Calculated properties

HISS run on Ti2PdCu2Zn2 in R-3m, no. 166 (remark: other calculations of this phase find no net moment) finished: magnetic moment = 1.32 μB/formula unit
DFT (r2SCAN) run on Ti3AlN in P4/mbm, no. 127 finished: total spin moment = 0.00 μB/formula unit
DFT (r2SCAN) run on BaAgF4 in Cmcm, no. 63 finished: magnetic moment per formula unit = 0.00 μB
r2SCAN+rVV10 run on AsTeCl in R3m, no. 160 finished: total spin moment = 0.00 μB/formula unit
DFT (PBE) run on AuNi3 in R-3m, no. 166 (remark: another spin order may be lower) finished: magnetic moment = 1.71 μB per formula unit
DFT (r2SCAN) run on V2CoPd9 in P4/mmm, no. 123 finished: net magnetisation per formula unit = 0.00 μB
r2SCAN+rVV10 run on CaSnSe2 in I41/amd finished: magnetic moment = 0.00 μB/formula unit
r2SCAN+rVV10 run on MnCoAsF in P4/nmm, no. 129 (remark: the magnetic order is undecided) finished: total spin moment = 0.00 μB/formula unit
DFT (r2SCAN) run on Ba(BF4)F in Pmn21 finished: total magnetic moment per formula unit = 0.00 μB
DFT (r2SCAN) run on Ag2HgSnSe2S2 in C2, no. 5 finished: total magnetic moment = 0.00 μB per formula unit
rSCAN run on CoGaGe in P4/nmm, no. 129 (remark: other calculations of this phase find no net moment) finished: total magnetic moment per formula unit = 0.62 μB
r2SCAN+U run on ZnNi2O3 in P-3m1, no. 164 finished: magnetic moment = 0.00 μB per formula unit